Calculated properties

With rev-vdW-DF2, we obtain for WSSe [R3m] a volume of the unit cell (hexagonal axes) of 173.3 Å³ and a number of atoms in the cell of 9.
Calculations on LaSn2NbO6 [P4/mmm] with DFT (r2SCAN) yield a conventional cell volume (Z = 1) of 161.4 Å³.
Calculations on LaCu [Pnma] with DFT-PBEsol yield a unit cell volume (8 atoms) of 187.9 Å³.
With rev-vdW-DF2, we obtain for HgCN2 [P21/c] a unit-cell volume (16 atoms) of 248.1 Å³.
With rev-vdW-DF2, we obtain for W2Mo2STe7 [P3m1] a unit cell volume of 292.3 Å³ and a number of formula units Z of 1.
With DFT (r2SCAN), we obtain for Mn3FeO7(OH) [Cm] a cell volume of 230.1 Å³ and a number of atoms in the cell of 26.
With DFT (r2SCAN), we obtain for LiZrNiIn [P4/nmm] a cell volume (8 atoms) of 135.7 Å³.
With DFT (LDA), we obtain for Al2AsSb [P-4m2] a unit-cell volume (4 atoms) of 101.0 Å³.
With DFT-PBEsol, we obtain for distorted-rutile niobium dioxide [I4_1/a] a unit cell volume (Z = 32) of 1114 Å³.
Calculations on Rb2LiSb [Cmcm] with DFT-PBEsol yield a cell volume V of 611.8 Å³, a number of atoms in the cell of 16 and a volume per atom of 38.24 Å³.
Calculations on Cs4Ga2H8ClF [I4/mmm] with DFT (r2SCAN) yield a volume of the unit cell (32 atoms) of 761.3 Å³.
With DFT (r2SCAN), we obtain for ternary skutterudite Ge3Ir2S3 a cell volume V (hexagonal axes) of 1738 Å³ and a number of atoms in the cell of 96.
With r2SCAN+D4, we obtain for SbAs3TeS5 [P2_1] a cell volume of 524.4 Å³ and a number of formula units Z of 2.
Calculations on Na4HgP2 [R-3m] with DFT-PBEsol yield a unit-cell volume (hexagonal axes) of 544.9 Å³ and a number of atoms in the cell of 21.
Calculations on La2PtSn4 [Amm2] with DFT (r2SCAN) yield a cell volume V (14 atoms) of 384.2 Å³.
Calculations on BaHfN2 [P4/nmm] with DFT-PBEsol yield a unit cell volume of 139.6 Å³ and a number of atoms in the cell of 8.
Calculations on BeZn2As2 [P-4m2] with DFT (r2SCAN) yield a unit cell volume of 88.20 Å³ and a number of formula units Z of 1.
Calculations on potassium bromide [Pm-3m] with DFT (r2SCAN) yield a cell volume V (2 atoms) of 62.81 Å³.
With r2SCAN+rVV10, we obtain for C20H24Mo2N2O8 [P-1] a unit-cell volume (Z = 1) of 535.9 Å³.
Calculations on SrIrFeB2 [I-4m2] with DFT (r2SCAN) yield a volume of the unit cell (10 atoms) of 154.4 Å³ and a volume per atom of 15.44 Å³.
Calculations on SbN2Se2 [C2/m] with r2SCAN+D3(BJ)+SOC yield a unit cell volume (Z = 2) of 253.5 Å³.
Calculations on SnSbTeSe2 [P2_1/m] with r2SCAN+rVV10 yield a unit cell volume of 307.3 Å³, a number of atoms in the cell of 10 and a volume per atom of 30.73 Å³.
Calculations on ordered Sc0.5Al0.5N [P3m1] with DFT-PBE yield a cell volume of 50.32 Å³, a number of atoms in the cell of 4 and a volume per atom of 12.58 Å³.
Calculations on V9S [Cmcm] with DFT (r2SCAN) yield a unit cell volume (Z = 4) of 533.6 Å³.
With GFN1-xTB (tight binding), we obtain for Pb3HgTe4 [P1] (remark: doubtful) a unit cell volume (Z = 2) of 472.0 Å³.
Calculations on MgZr6Zn2 [C2/m] with DFT (r2SCAN) yield a unit-cell volume of 376.9 Å³ and a number of formula units Z of 2.
With AM05, we obtain for ZnMoSe4 [P2/c] a unit-cell volume (12 atoms) of 267.6 Å³.
Calculations on Ba2SrAs2 [P-3m1] with DFT (r2SCAN) yield a conventional cell volume of 183.0 Å³ and a number of atoms in the cell of 5.
With DFT (r2SCAN), we obtain for potassium calcium chloride [Cmcm] a conventional cell volume of 552.8 Å³, a number of atoms in the cell of 20 and a volume per atom of 27.64 Å³.
Calculations on ScY2Ga2N5 [R3m] with DFT-PBEsol yield a volume of the conventional unit cell (hexagonal axes) of 433.5 Å³ and a number of atoms in the cell of 30.
With DFT (LDA), we obtain for HfFeIrAl [F-43m] a volume of the conventional unit cell (16 atoms) of 224.1 Å³ and a volume per atom of 14.01 Å³.
Calculations on NdAuPb [P6_3/mmc] with SevenNet-0 (machine-learned potential) yield a unit cell volume (6 atoms) of 155.1 Å³ and a volume per atom of 25.85 Å³.